1. AsTeSe (C2/m): HSE06, intrinsic part, bands filled at 300 K intrinsic spin Hall conductivity calculated with HSE06 -1 ħ/e S/cm, SHC for spin along the spin-current direction (HSE06) 7 ħ/e S/cm